Computed values

According to r2SCAN+U, Cs$_{2}$V$_{2}$O$_{9}$P$_{2}$ (P$\bar{1}$, #2) has an electron mass (at 9° from [110]) of 2.2 m_e and an electron mass (at 14° from [1−10]) of 8.9 m_e. According to r²SCAN, TmRbP$_{4}$O$_{12}$ (P2$_{1}$/c, #14) has an electron mass (at 14° from the normal to the ab plane) of 0.51 m_e, an electron mass (along b) of 0.53 m_e and an electron mass (at 14° from a) of 0.55 m_e. According to r2SCAN+rVV10, Ba3P2 (P-3m1) has an electron mass (in the ab plane) of 0.41 m_e and an electron mass (along c) of 0.43 m_e. At the r2SCAN+rVV10 level, C2H8I3NSn (Pna21) shows an electron mass (along a) of 0.94 m_e, an electron mass (along b) of 2.1 m_e and an electron mass (along c) of 3.9 m_e. According to r2SCAN+rVV10, C12H9ClN4O3 (Cc) has an electron mass (along a) of 3.6 m_e and an electron mass (normal to the ab plane) of 23 m_e. According to r2SCAN+rVV10, LaPuO2Br2 (P4mm) has an electron mass (in the ab plane) of 3.8 m_e. At the r2SCAN+rVV10 level, Na$_{5}$KP$_{2}$ (Immm, #71) shows an electron mass (along a) of 0.13 m_e, an electron mass (along b) of 0.15 m_e and an electron mass (along c) of 0.15 m_e. According to r2SCAN+rVV10, BiTl$_{2}$AsTe$_{4}$ (P2/m, #10) has an electron mass (along b) of 0.10 m_e, an electron mass (at 17° from [101]) of 0.13 m_e and an electron mass (at 12° from [10−1]) of 0.20 m_e. According to r2SCAN+rVV10, C$_{24}$H$_{35}$I$_{2}$NO$_{5}$ (P1, #1) has an electron mass (along [110]) of 4.0 m_e and an electron mass (at 3° from [1−10]) of 47 m_e. According to r²SCAN, NiNaRbP$_{2}$ (Cmcm, #63) has an electron mass (along a) of 0.89 m_e, an electron mass (along c) of 1.4 m_e and an electron mass (along b) of 2.0 m_e. At the r2SCAN+rVV10 level, YKCs$_{2}$As$_{2}$ (Ibam, #72) shows an electron mass (along c) of 0.31 m_e, an electron mass (along a) of 0.39 m_e and an electron mass (along b) of 0.56 m_e. At the r2SCAN+rVV10 level, C28H24N6 (P-1) shows an electron mass (at 11° from b) of 1.7 m_e, an electron mass (at 24° from [1−11]) of 8.4 m_e and an electron mass (at 9° from the normal to the bc plane) of 10 m_e. At the r2SCAN+rVV10 level, PbSrBa$_{2}$S$_{4}$ (Imma, #74) shows an electron mass (along b) of 0.47 m_e, an electron mass (along a) of 0.53 m_e and an electron mass (along c) of 0.67 m_e. According to r2SCAN+rVV10, C$_{8}$H$_{14}$F$_{2}$O$_{5}$ (P$\bar{1}$, #2) has an electron mass (at 10° from the normal to the ab plane) of 2.2 m_e, an electron mass (at 10° from b) of 5.4 m_e and an electron mass (at 9° from a) of 9.5 m_e. At the r²SCAN level, SnB2S4 (P21/c) shows an electron mass (at 17° from [101]) of 0.59 m_e, an electron mass (at 12° from [10−1]) of 0.94 m_e and an electron mass (along b) of 0.97 m_e. According to r2SCAN+rVV10, AgInTe2 (Pna21) has an electron mass (along c) of 0.076 m_e, an electron mass (along a) of 0.085 m_e and an electron mass (along b) of 0.087 m_e. According to r²SCAN, Er$_{2}$Si$_{2}$O$_{7}$ (erbium disilicate) (C2/m, #12) has an electron mass (at 6° from [10−1]) of 0.48 m_e, an electron mass (at 15° from [101]) of 0.52 m_e and an electron mass (along b) of 0.54 m_e. According to r2SCAN+rVV10, ScAsS$_{3}$ (Pnma, #62) has an electron mass (along b) of 0.18 m_e, an electron mass (along c) of 8.3 m_e and an electron mass (along a) of 16 m_e. At the r2SCAN+rVV10 level, AuFrBr$_{3}$ (I4/mmm, #139) shows an electron mass (in the ab plane) of 0.14 m_e. At the r2SCAN+U level, ZnFeSnO4 (P4122) shows an electron mass (in the ab plane) of 0.28 m_e and an electron mass (along c) of 0.29 m_e. At the r2SCAN+U level, VLi$_{2}$K$_{3}$F$_{8}$ (P$\bar{3}$m1, #164) shows an electron mass (in the ab plane) of 20 m_e. At the r2SCAN+rVV10 level, BaYCuTeSe2 (Cmcm) shows an electron mass (along a) of 0.33 m_e, an electron mass (along c) of 0.93 m_e and an electron mass (along b) of 1.3 m_e. According to r2SCAN+rVV10, Te$_{3}$SeO$_{8}$ (P$\bar{1}$, #2) has an electron mass (at 37° from the normal to the bc plane) of 0.72 m_e, an electron mass (at 32° from a) of 1.7 m_e and an electron mass (at 11° from the normal to the ab plane) of 4.4 m_e. At the r²SCAN level, TaSr$_{2}$KO$_{5}$ (Immm, #71) shows an electron mass (along a) of 1.8 m_e, an electron mass (along c) of 1.9 m_e and an electron mass (along b) of 3.4 m_e. At the r2SCAN+U level, FeSrF$_{4}$ (I4/mcm, #140) shows an electron mass (in the ab plane) of 46 m_e. According to r2SCAN+rVV10, BiSbTeSe$_{2}$ (R3m, #160) has an electron mass (in the ab plane) of 0.21 m_e and an electron mass (along c) of 0.40 m_e. According to r²SCAN, PtKRbC$_{2}$ (P3m1, #156) has an electron mass (in the ab plane) of 0.88 m_e and an electron mass (along c) of 0.14 m_e. At the r2SCAN+U level, OsFeRbO$_{6}$ (P312, #149) shows an electron mass (in the ab plane) of 1.3 m_e and an electron mass (along c) of 3.7 m_e. According to r2SCAN+rVV10, C$_{16}$H$_{11}$F$_{3}$O (P$\bar{1}$, #2) has an electron mass (at 16° from [110]) of 3.7 m_e and an electron mass (at 22° from a) of 14 m_e. At the r2SCAN+rVV10 level, HgCsBr$_{3}$ (C2/c, #15) shows an electron mass (at 10° from a) of 0.41 m_e, an electron mass (at 10° from the normal to the ab plane) of 0.51 m_e and an electron mass (along b) of 0.56 m_e. According to r2SCAN+rVV10, TlC$_{6}$OF$_{5}$ (P$\bar{1}$, #2) has an electron mass (at 28° from [110]) of 0.60 m_e, an electron mass (at 21° from [1−10]) of 0.67 m_e and an electron mass (at 6° from c) of 0.92 m_e. According to r2SCAN+U, ZnCrP2O7 (P-1) has an electron mass (along b) of 1.1 m_e.